Calculations on V$_{11}$Cr (space group Cmmm) with r2SCAN yield a D$_{calc}$ of 6.39 g/cm³.

Calculations on BaAlO$_4$ (space group P1) with r2SCAN yield a D$_{calc}$ of 4.01 g/cm³, a formation energy with respect to competing phases of 57 meV per atom and a cohesive energy of 5.24 eV/atom.

With r2SCAN, we obtain for WAs (space group I4$_1$md) a D$_{calc}$ of 13.22 g/cm³, an average nearest-neighbour interatomic distance of 2.555 angstrom, a lattice parameter a of 3.356 angstrom, a unit cell dimension c of 11.54 angstrom and an average of the 6 shortest interatomic distances from the W site of 2.558 angstrom.

With r2SCAN+rVV10, we obtain for Sr$_3$Cd$_2$Sb$_2$F$_4$ (space group I4/mmm) a D$_{calc}$ of 5.72 g/cm³, a formation energy with respect to competing phases of 36 meV per atom and a cohesive energy of 4.19 eV/atom.

Calculations on RbAlTe$_2$ (space group I4/mcm) with r2SCAN+rVV10 yield a D$_{calc}$ of 4.53 g/cm³, a formation energy with respect to competing phases of -86 meV per atom and a cohesive energy of 3.36 eV/atom.

With r2SCAN, we obtain for CuSn2 (space group Fm-3m) a D$_{calc}$ of 7.528 g/cm³, an average nearest-neighbour interatomic distance of 2.783 angstrom, a lattice parameter a of 6.428 angstrom and an average of the 8 shortest interatomic distances from the Cu site of 2.783 angstrom.

Calculations on Na$_2$HgSn (space group P6$_3$/mmc) with r2SCAN+rVV10 yield a D$_{calc}$ of 5.72 g/cm³, a formation energy with respect to competing phases of -22 meV per atom, a cohesive energy of 1.90 eV/atom and a D(E$_F$) of 0.08 per eV per atom.

With r2SCAN, we obtain for WMo$_2$CoRu (space group Fmm2) a D$_{calc}$ of 12.44 g/cm³, an average nearest-neighbour interatomic distance of 2.575 angstrom, an average distance d$_{avg}$ from Co to the 14 nearest atoms of 2.781 angstrom and an average distance d$_{avg}$ from Ru to the 14 nearest atoms of 2.822 angstrom.